Computed values

| crystal | space group | method | unit cell volume [Å³] | number of formula units Z | volume per atom [Å³] |
|---|---|---|---|---|---|
| Sn4Ge3C | P-43m, #215 | RPBE | 214.2 | 1 | 26.78 |